Calculated properties

Q: What does MACE-MPA-0 (machine-learned potential) give for Nb₃Co₂NiSi₃ [#156]?
A: The volume is 15.3 Å³/atom.

Q: What does r²SCAN+rVV10 give for C₇H₁₂Li₂O₁₁S [#2]?
A: The electron mass (at 6° from [110]) is 6.4 m_e.

Task: estimate the r2SCAN meta-GGA result for HfMnRuIr [#216].
Answer: calculated band gap 0.00 eV

Q: What does HSE06 hybrid DFT give for the N vacancy in Ba₂NH [#166] (remark: further charges may be stable)?
A: The transition level above valence band (+3/+2) is 0.36 eV, the transition level below conduction band (+3/+2) is 1.62 eV, the transition level above valence band (+2/+1) is 1.35 eV and the transition level below conduction band (+2/+1) is 0.63 eV.

Task: estimate the r2SCAN meta-GGA result for CaCo₂Si₂ [#139].
Answer: bulk modulus 120 GPa

Task: estimate the r2SCAN meta-GGA result for U₂Mo₃Si₄(001) [#14] (terminated by a half-occupied layer of Mo over 2 Si, U, Mo, U, 2 Si, 2 Mo and 2 Si).
Answer: tensile surface stress averaged over directions 3.1 N/m

Task: estimate the r2SCAN meta-GGA result for gamma-eucryptite (LiAlSiO₄) [#7].
Answer: elastic constant (C11) 114 GPa, elastic constant (C12) 46.8 GPa, elastic constant (C13) 14.7 GPa, elastic constant (C22) 170 GPa, elastic constant (C23) 38.2 GPa and elastic constant (C33) 99.9 GPa

Q: What does PET-MAD-S 1.6 (machine-learned potential) give for YZrAs [#129]?
A: The shear modulus (Hill average) is 46.33 GPa, the Young's modulus (Hill average) is 115.7 GPa, the elastic constant C11 is 113.4 GPa, the elastic constant C12 is 73.08 GPa, the elastic constant C13 is 38.91 GPa and the elastic constant C33 is 160.4 GPa.

Q: What does HSE06 + spin-orbit coupling give for Ca₄BiNTe [#63]?
A: The undoped conductivity over relaxation time (600 K) is 0.00051 ×10¹⁸ per Ω m s and the undoped conductivity over relaxation time (900 K) is 0.016 ×10¹⁸ per Ω m s.

Q: What does GGA-PBEsol give for Ra₂SeF₂ [#139]?
A: The calculated band gap is 2.70 eV.

Q: What does r²SCAN+U shifted to the HSE06 gap give for KV₄O₈ [#12]?
A: The calculated onset above band gap is 0.24 eV, the onset of direct absorption at 10 per μm is 1.71 eV, the direct absorption at 589 nm is 19 per μm and the efficiency of an ideal solar cell 0.5 μm thick by direct absorption is 25.3 %.

Q: What does r2SCAN meta-GGA give for AgGeF5 [C2/c]?
A: The bulk over shear modulus is 3.22, the longitudinal sound speed is 3.51 km/s, the transverse sound speed is 1.64 km/s, the mean sound speed is 1.85 km/s, the Debye temperature is 224 K and the minimum lattice thermal conductivity is 0.63 W/(m K).

Q: What does r²SCAN+rVV10 give for YCu₃Te₃ [#148]?
A: The bulk modulus is 56 GPa.

Q: What does r²SCAN+U give for NiTaO₄ [#109] (temp. 300 K)?
A: The frequency below which heat is carried in 100 nm grains (50%) is 100 cm-1 and the frequency below which heat is carried in 100 nm grains (90%) is 287 cm-1.

Q: What does r²SCAN+U give for CuCoInO₄ [#2]?
A: The calculated least direct gap is 1.47 eV.

Q: What does r²SCAN + spin-orbit coupling give for free carriers (electrons) in fergusonite ErNbO₄?
A: The highest power factor over relaxation time (300 K) is 18 ×10¹⁰ W/(m K² s), the highest power factor over relaxation time (600 K) is 36 ×10¹⁰ W/(m K² s) and the highest power factor over relaxation time (900 K) is 41 ×10¹⁰ W/(m K² s).

Q: What does GLLB-SC give for BaLiBi [#194] (strained +5.4% in shear between [0001] and [11̄00])?
A: The hole mass (harmonic mean over directions) is 0.204 m_e.

Q: What does r²SCAN with HSE06 band edges give for the S vacancy in alpha-YSF (in the growth limit that most favours this defect) (remark: further charges may be stable)?
A: The formation energy with Fermi level at valence band top (charge +2) is -3.03 eV and the formation energy with Fermi level at valence band top (charge +1) is -0.97 eV.

Task: estimate the HSE06 hybrid DFT result for ordered BeSn₀.₅Ge₀.₅P₂ [#82].
Answer: calculated band gap 1.62 eV

Q: What does r2SCAN meta-GGA give for Ca₅Zn₂Al [#140]?
A: The formation energy is -0.21 eV/atom.

Task: estimate the HSE06 hybrid DFT result for the complex formed by substitutional Mg on the Ga site and the As vacancy in GaAs (remark: shallow levels aren't counted).
Answer: highest stable charge 2 e and lowest stable charge -2 e

Q: What does HSE06 hybrid DFT give for TiTa(100) [#129] (film 11.4 angstroms in thickness) (remark: doubtful: it includes the strain energy of another functional's geometry)?
A: The surface energy is 2.04 J/m2.

Task: estimate the SevenNet-0 (machine-learned potential) result for ordered In₀.₆Ga₀.₄P₀.₈As₀.₂ [#44].
Answer: lowest optical phonon at the zone centre (negative if imaginary) 48.54 cm⁻¹

Q: What does r2SCAN meta-GGA give for Li₂SrCr₂Se₅ [#2]?
A: The volume is 21.5 Å³/atom.